Computed values

## LaZn in Cmcm, No. 63
r2SCAN meta-GGA results
unscreened free-carrier plasma energy ħω_p: 3.48 eV
lowest bare plasma energy over all polarisations: 2.60 eV
position of the lowest plasmon resonance: 11.75 eV
plasmonic FOM (−Re ε/Im ε) at 633 nm: 0.59
αs (opaque sample): 35 %
daylight transmission at 10 nm thickness: 26 %

## CTiZr in C2/m, No. 12
r2SCAN meta-GGA results
unscreened free-carrier plasma energy ħω_p: 3.35 eV
lowest bare plasma energy over all polarisations: 2.51 eV
position of the lowest plasmon resonance: 17.06 eV
αs (opaque sample): 49 %
daylight transmission at 10 nm thickness: 36 %
hyperbolic bandwidth: 0.00 eV